Simulation summary

At the r2SCAN meta-GGA level, ZrFeAl3 (Pnma) shows a volume per atom of 16.4 Å^3/atom.

At the r2SCAN+rVV10 and r2SCAN level, Ca2MgBiSb (Cmc21) shows a dominant Raman mode frequency of 60 cm⁻¹, an area % of the strongest Raman peak of 37, a Raman scattering efficiency S of the strongest mode of 4000 ×10⁻⁹ per cm per sr, a Raman efficiency (total) of 11000 ×10⁻⁹ per cm per sr and an average electronic contribution to the dielectric constant of 10.32.